First-principles data

Crystal, Symmetry, Method, Remark, Result
Cd4Se3Te, P3m1, DFT-LDA, -, conventional cell volume 232.1 Å³; number of formula units Z 1
AuAg, R-3m, EAM (force field), -, cell volume V (hexagonal axes) 100.6 Å³; number of formula units Z 3; volume per atom 16.76 Å³
Hg3S2Te, I-4m2, GGA-PBEsol, -, unit-cell volume (Z = 2) 340.9 Å³
Co2NiSn, P4/mmm, HSE, doubtful: it relaxed to a cell whose proportions differ from the given one's by over 8%, conventional cell volume (Z = 1) 54.11 Å³
IrCo2AgAl4, C2, MACE-MPA-0 (machine-learned potential), -, volume of the conventional unit cell 637.3 Å³; number of atoms in the cell 48
GeHf3C3Sn, R3m, PET-OMAD-S (machine-learned potential), -, volume of the unit cell (hexagonal axes) 424.3 Å³; number of atoms in the cell 24; volume per atom 17.68 Å³
TaZrCrMo3, R3m, PET-OMat-S (machine-learned potential), -, unit-cell volume (hexagonal axes) 305.0 Å³; number of formula units Z 3
Zn2P2O7, P21/c, GGA-PBEsol, -, conventional cell volume 242.8 Å³; number of atoms in the cell 22
BaInP, P3m1, GGA-PBEsol, -, unit cell volume 90.60 Å³; number of formula units Z 1
Ca4PbTe5, I4/mmm, r²SCAN, -, cell volume V (20 atoms) 661.3 Å³; volume per atom 33.06 Å³
Th3Ti2N6, I4/mmm, r²SCAN, -, unit cell volume (22 atoms) 305.8 Å³; volume per atom 13.90 Å³
PtSe2, Pa-3, PBE+D3(BJ), -, cell volume 233.7 Å³; number of atoms in the cell 12
Ba3BiN2, Cmcm, r2SCAN+rVV10, -, unit cell volume (24 atoms) 731.8 Å³
HfPdGa2, Pnma, r²SCAN, -, unit cell volume 262.1 Å³; number of formula units Z 4
NbMoAs2S4, P21/c, r²SCAN, -, volume of the conventional unit cell 669.8 Å³; number of formula units Z 4
NiNb2O6, P-1, r2SCAN+U, -, unit cell volume 335.1 Å³; number of formula units Z 3